Simulation summary

Compound, Symmetry, Method, Result, experiment
NaAlSi3O8, P-1, r²SCAN, phonon entropy at 50 K 16 J/(mol K); phonon entropy at 100 K 53 J/(mol K); phonon entropy at 200 K 135 J/(mol K); phonon entropy at 298 K 207 J/(mol K); phonon entropy at 600 K 377 J/(mol K); phonon entropy at 1000 K 525 J/(mol K), "standard entropy = 49.2 cal/(mol K) (albite, 298 K, heat capacity integration)"
CaHfIr2Al, I-4m2, r²SCAN, energy above the convex hull 31 meV/atom; atomisation energy per atom 6.10 eV per atom; D(E_F) 0.45 per eV per atom; bare Sommerfeld coefficient 5.35 mJ/(mol K²); mass per unit volume 10.48 g/cc; formation energy per atom including spin-orbit coupling -0.827 eV per atom, -
CoCuAl5, R3m, PBEsol+DMFT, coefficient of the T-linear term in the electronic heat capacity 11.424 mJ/(mol K²), -
FeCoAl, P3m1, "r2SCAN, harmonic, at constant volume", harmonic heat capacity C_V at 298 K (r2SCAN) 66.3 J/(mol K), -
Ta2RuB2, P4/mnc, r²SCAN, energy above the convex hull 31 meV/atom; atomisation energy per atom 7.65 eV per atom; D(E_F) 0.44 per eV per atom; bare Sommerfeld coefficient 5.20 mJ/(mol K²); mass per unit volume 13.69 g/cc; formation energy per atom including spin-orbit coupling -0.736 eV per atom, -
Li2Ti2RhIrGa2, P-4m2, r²SCAN, energy above the convex hull 0.0 meV/atom; atomisation energy per atom 4.52 eV per atom; D(E_F) 0.66 per eV per atom; bare Sommerfeld coefficient 12.40 mJ/(mol K²); mass per unit volume 8.10 g/cc; formation energy per atom including spin-orbit coupling -0.677 eV per atom, -
CaMg2Ga4, C2/c, r²SCAN, energy above the convex hull 38 meV/atom; atomisation energy per atom 2.73 eV per atom; D(E_F) 0.32 per eV per atom; bare Sommerfeld coefficient 5.18 mJ/(mol K²); mass per unit volume 4.20 g/cc, -
Hf2Mo2C3, R-3m, PBEsol+DMFT, coefficient of the T-linear term in the electronic heat capacity 8.645 mJ/(mol K²), -